LaCu2 (10-11) on top of SrTiO3 (100) by r2SCAN+rVV10 -> closest atomic contact across the interface 2.51 angstrom, interfacial dipole energy -0.798 eV
ZrN (100) on top of AgLaOS (001) by r2SCAN+rVV10 -> closest atomic contact across the interface 2.23 angstrom, interfacial dipole energy -1.88 eV
TaGe2 (0001) on top of BaAgSb (0001) by r2SCAN+rVV10 -> closest atomic contact across the interface 3.14 angstrom, interfacial dipole energy 2.90 eV
CuTe (001) on top of PbTe (100) by r2SCAN+rVV10 -> closest atomic contact across the interface 3.77 angstrom, interfacial dipole energy 0.14 eV
I4/mmm WSi2(101) on I-42d CuGaS2(110) by r2SCAN+rVV10 -> closest atomic contact across the interface 2.14 angstrom, interfacial dipole energy 0.55 eV
ZrTe3 (101) on top of monoclinic HfO2 (111), lattice match 2 by r2SCAN+rVV10 -> closest atomic contact across the interface 2.21 angstrom, interfacial dipole energy 0.260 eV
PtCoO2 (01-12) on top of Sr2ZnN2 (110) by r2SCAN+rVV10 -> closest atomic contact across the interface 2.04 angstrom, interfacial dipole energy 1.99 eV
Zn (0001) on top of Ge (111) by r2SCAN+rVV10 -> closest atomic contact across the interface 2.52 angstrom, interfacial dipole energy -0.839 eV